formula  space group  case  method  remark  result
potassium hexafluorogermanate  P-3m1, trigonal  S(F) center, in the growth limit that most favours this defect  r2SCAN with HSE06 band edges  further charges may be stable  formation energy E_f of the defect with charge +3 for a Fermi level at the top of the valence band -5.75 eV; formation energy E_f of the defect with charge +2 for a Fermi level at the top of the valence band -3.38 eV; formation energy E_f of the defect with charge 0 for a Fermi level at the top of the valence band 2.47 eV; formation energy E_f of the defect with charge -1 for a Fermi level at the top of the valence band 7.99 eV
a-Ti-Ge-O (cation ratio Ti:Ge = 90:10)  -  -  r2SCAN+rVV10  a learned potential made the glass  mass density ρ_m 4.02 g cm⁻³